[r²SCAN] A15 IrTi₃ (Pm3̄n): interband contribution to ε2 at 0.5 eV = 110, interband contribution to ε2 at 0.75 eV = 71, interband contribution to ε2 at 1 eV = 37, interband contribution to ε2 at 1.25 eV = 26, interband contribution to ε2 at 1.5 eV = 36, interband contribution to ε2 at 2 eV = 31
[r²SCAN] titanium(III) sulfide (Ti₂S₃) (R3̄): interband contribution to ε2 at 3 eV = 7.2, interband contribution to ε2 at 5 eV = 8.5
[r²SCAN] Ag₅AsSe₆ (C2/m): interband contribution to ε2 at 0.5 eV = 93, interband contribution to ε2 at 0.75 eV = 55, interband contribution to ε2 at 1 eV = 27, interband contribution to ε2 at 1.25 eV = 14, interband contribution to ε2 at 1.5 eV = 7.9, interband contribution to ε2 at 2 eV = 4.4
[r²SCAN] Fe₅Ta₂SiB₂ (P4/mbm): interband contribution to ε2 at 3 eV = 23, interband contribution to ε2 at 5 eV = 13